| formula | symmetry | theory | remark | rate of change of the HSE06 band gap with pressure [meV per GPa] | HSE06 band gap volume deformation potential [eV] |
|---|---|---|---|---|---|
| Ca2NdNbO6 | Pc | HSE06, on r²SCAN's cells | 4f levels left out | 10.6 | -1.48 |